With r²SCAN, we obtain for TbCo3B2 [#191] a plasma frequency ωp of 3.04 eV, a root mean square (RMS) electron velocity on the Fermi surface of 3.31 ×10⁵ m/s, an electrical resistivity times electron MFP of 19.6 ×10⁻¹⁶ Ω m², a ħω_p,min of 2.04 eV, an ωp,max of 4.40 eV and a resistivity–mean free path product along the best axis of 9.66 ×10⁻¹⁶ Ω m².
Calculations on NiPt2Ge3 [#12] with r²SCAN yield a g(EF) of 0.38 per eV per atom.
Calculations on Ca3GaN3 [#63] with r²SCAN yield a formation energy relative to the convex hull of 41 meV/atom, a cohesive energy (E_coh) of 4.27 eV per atom and a mass density of 3.47 g/cm3.
Calculations on Ca2RuSn3 [#194] with r²SCAN yield a g(EF) of 0.14 per eV per atom.
Calculations on Rb3ICl2 [#164] with r2SCAN+rVV10 shifted to the HSE06 gap yield a refractive index for 589 nm light polarised normal to the c axis of 1.64 and a refractive index along the c axis at 589 nm of 1.65.
Calculations on AuBr3 [P-1] with HSE06+D3 (remark: without LO-TO splitting) yield a top zone-centre optical mode of 262 cm⁻¹.
With DD-r2SCANH with spin-orbit coupling, we obtain for RbBaSnNbO6 [#129] an offset of the lowest direct gap above the band gap computed with DD-r²SCANH of 0.04 eV.
With r²SCAN, we obtain for rubidium tantalate [#160] a formation energy of -2.8 eV per atom.
Calculations on Ga3AlAsP3 [Pm] with MACE-MPA-0 (machine-learned potential) yield a lowest zone-centre optic mode frequency (negative when imaginary) of 73.87 cm⁻¹.
Calculations on LiPuZrS4 [Imma] with HSE06 yield a calculated electronic band gap of 1.1 eV.
With HSE06, we obtain for ordered Ta0.75Nb0.25W [#123] a formation energy of -0.1 eV per atom.
With PET-OMAD-S (machine-learned potential), we obtain for Mg5Y [#65] (sheared by +3.6% between the [001] and [100] axes) a lowest zone-centre optic mode frequency (negative when imaginary) of 134.4 cm⁻¹.
Calculations on La2Ni3AgGa4 [#115] with r²SCAN yield an imaginary part of the interband dielectric function at 3 eV of 11 and an imaginary part of the interband dielectric function at 5 eV of 6.8.
Calculations on CuAsTe3 [#36] with r2SCAN+rVV10 yield an average Cu vibrational frequency ωav of 134 cm⁻¹, an average As vibrational frequency ωav of 104 cm⁻¹ and an average Te vibrational frequency ωav of 101 cm⁻¹.
With r²SCAN, we obtain for Mn2TiS4 [#12] a 46 component of the elastic stiffness tensor in Voigt notation of -4.9 GPa.
With LDA, we obtain for Cd2Mg2SeTe3 [#156] (sheared by +3% between the [1-100] and [11-20] axes) a calculated electronic band gap of 0.9 eV.